Simulation summary

LaY3Ga4 (space group P4/mmm) | r²SCAN | convex hull distance ΔE_hull: 115 meV/atom | crystal binding energy relative to isolated atoms: 4.09 eV atom⁻¹ | DOS(EF): 0.45 per eV per atom | bare electronic specific heat coefficient γ: 8.48 mJ/(mol K²) | density: 5.98 g/cc
Tl2BaIrO6 (space group Pmn21) | r²SCAN | convex hull distance ΔE_hull: 60 meV/atom | crystal binding energy relative to isolated atoms: 4.31 eV atom⁻¹ | DOS(EF): 0.20 per eV per atom | bare electronic specific heat coefficient γ: 4.8 mJ/(mol K²) | density: 9.31 g/cc | formation energy per atom including spin-orbit coupling: -1.259 eV atom⁻¹
BaAsS3 (space group P21/c) | r2SCAN+rVV10 | CV,m at 50 K: 40.0 J/(mol K) | CV,m at 100 K: 74.5 J/(mol K) | CV,m at 200 K: 103.0 J/(mol K) | CV,m at 298 K: 113.5 J/(mol K) | CV,m at 600 K: 121.5 J/(mol K) | CV,m at 1000 K: 123.5 J/(mol K)
weberite lead antimonate (Pb2Sb2O7) (space group Ima2) | r²SCAN | CV,m at 50 K: 53 J/(mol K) | CV,m at 100 K: 107 J/(mol K) | CV,m at 200 K: 180 J/(mol K) | CV,m at 298 K: 219 J/(mol K) | CV,m at 600 K: 257 J/(mol K) | CV,m at 1000 K: 267 J/(mol K); vs observed: Pb2Sb2O7 (phase not stated): heat capacity 215 J/(mol K) (298.15 K)
Cs3LaY2S6 (space group C2/m) | r2SCAN+rVV10 | CV,m at 50 K: 107 J/(mol K) | CV,m at 100 K: 199 J/(mol K) | CV,m at 200 K: 265 J/(mol K) | CV,m at 298 K: 283 J/(mol K) | CV,m at 600 K: 295 J/(mol K) | CV,m at 1000 K: 298 J/(mol K)
amorphous Hf0.9Y0.1O1.95 | r2SCAN+rVV10 (remark: a learned potential made the glass) | vibrational contribution to the entropy at 300 K: 2.45 k_B per atom | vibrational zero-point energy: 66.7 meV/atom
Cu3Ag (space group Pmma) | r²SCAN | convex hull distance ΔE_hull: 88 meV/atom | crystal binding energy relative to isolated atoms: 3.55 eV atom⁻¹ | DOS(EF): 0.27 per eV per atom | bare electronic specific heat coefficient γ: 2.56 mJ/(mol K²) | density: 9.58 g/cc
Ti2AlSb3 (space group P-4m2) | PBEsol+DMFT | coefficient of the T-linear term in the electronic heat capacity: 7.404 mJ/(mol K²)
Y11Co4Ga9 (space group Cmmm) | r²SCAN | convex hull distance ΔE_hull: 107 meV/atom | crystal binding energy relative to isolated atoms: 4.24 eV atom⁻¹ | DOS(EF): 0.48 per eV per atom | bare electronic specific heat coefficient γ: 26.9 mJ/(mol K²) | density: 6.08 g/cc
SrPdP (space group P213) | r²SCAN | convex hull distance ΔE_hull: 17 meV/atom | crystal binding energy relative to isolated atoms: 4.19 eV atom⁻¹ | DOS(EF): 0.20 per eV per atom | bare electronic specific heat coefficient γ: 1.38 mJ/(mol K²) | density: 5.64 g/cc
Y11Rh4Ga9 (space group Cmmm) | r²SCAN | convex hull distance ΔE_hull: 69 meV/atom | crystal binding energy relative to isolated atoms: 4.63 eV atom⁻¹ | DOS(EF): 0.48 per eV per atom | bare electronic specific heat coefficient γ: 26.9 mJ/(mol K²) | density: 6.42 g/cc
Y2RhSi (space group Amm2) | r2SCAN, harmonic, at constant volume | harmonic heat capacity CV at 298 K (r2SCAN): 94.4 J/(mol K)
ZrCo5 (space group F-43m), -3.6% uniaxial strain along [111] | PBEsol+DMFT | coefficient of the T-linear term in the electronic heat capacity: 88.56 mJ/(mol K²)
Dy3Mg13 (space group Pm-3m) | r2SCAN, quasi-harmonic to first order, at constant pressure, with the electrons' part, if any | heat capacity at constant pressure at 300 K (r2SCAN): 390 J/(mol K)
RePCl9 (space group P-1) | r2SCAN+rVV10 | CV,m at 50 K: 87 J/(mol K) | CV,m at 100 K: 156 J/(mol K) | CV,m at 200 K: 219 J/(mol K) | CV,m at 298 K: 243 J/(mol K) | CV,m at 600 K: 265 J/(mol K) | CV,m at 1000 K: 271 J/(mol K)
LaIr2Ga5 (space group Immm) | r²SCAN | convex hull distance ΔE_hull: 54 meV/atom | crystal binding energy relative to isolated atoms: 4.70 eV atom⁻¹ | DOS(EF): 0.39 per eV per atom | bare electronic specific heat coefficient γ: 7.36 mJ/(mol K²) | density: 9.79 g/cc | formation energy per atom including spin-orbit coupling: -0.644 eV atom⁻¹
amorphous silicon yttrium oxynitride (Y/(Si+Y) = 0.28, N/(N+O) = 0.48) | r2SCAN+rVV10 (remark: a learned potential made the glass) | vibrational contribution to the entropy at 300 K: 1.71 k_B per atom | vibrational zero-point energy: 96.1 meV/atom
HfB2, (10-11) film, about 15 Å thick, with V for the outermost Hf | PBEsol+DMFT | coefficient of the T-linear term in the electronic heat capacity: 1.413 mJ/(mol K²)
VFe2 (space group I4/mmm) | r²SCAN | convex hull distance ΔE_hull: 0.0 meV/atom | crystal binding energy relative to isolated atoms: 4.79 eV atom⁻¹ | DOS(EF): 0.41 per eV per atom | bare electronic specific heat coefficient γ: 2.91 mJ/(mol K²) | density: 7.33 g/cc
Ag2SeO4 (silver selenate) (space group Fddd) | r²SCAN | CV,m at 50 K: 56.7 J/(mol K) | CV,m at 100 K: 88.9 J/(mol K) | CV,m at 200 K: 121.8 J/(mol K) | CV,m at 298 K: 140.0 J/(mol K) | CV,m at 600 K: 162.4 J/(mol K) | CV,m at 1000 K: 170.1 J/(mol K)
Nb4Ru5Pt (space group C2/m) | r²SCAN | convex hull distance ΔE_hull: 28 meV/atom | crystal binding energy relative to isolated atoms: 6.64 eV atom⁻¹ | DOS(EF): 0.58 per eV per atom | bare electronic specific heat coefficient γ: 13.6 mJ/(mol K²) | density: 11.47 g/cc | formation energy per atom including spin-orbit coupling: -0.352 eV atom⁻¹
CrMn5Co6 (space group Immm) | r²SCAN | convex hull distance ΔE_hull: 78 meV/atom | crystal binding energy relative to isolated atoms: 4.08 eV atom⁻¹ | DOS(EF): 0.49 per eV per atom | bare electronic specific heat coefficient γ: 13.9 mJ/(mol K²) | density: 8.00 g/cc
Ca2AgSn (space group P4/mmm) | r²SCAN | convex hull distance ΔE_hull: 58 meV/atom | crystal binding energy relative to isolated atoms: 3.11 eV atom⁻¹ | DOS(EF): 0.39 per eV per atom | bare electronic specific heat coefficient γ: 3.64 mJ/(mol K²) | density: 4.79 g/cc | formation energy per atom including spin-orbit coupling: -0.538 eV atom⁻¹
La2NiGa (space group R3m) | PBEsol+DMFT | coefficient of the T-linear term in the electronic heat capacity: 13.228 mJ/(mol K²)